With r2SCAN+U, we obtain for LiMgZnCoMn2O8 [No. 31] a swelling with the Li, against the emptied crystal of -0.1 %, a mean voltage for removing all the Li of 4.81 V, a mean binding energy of the Li of 4.81 eV, an energy above rivals with all the Li removed of 73 meV per atom and a largest strain on taking out all its Li of 0.8 %.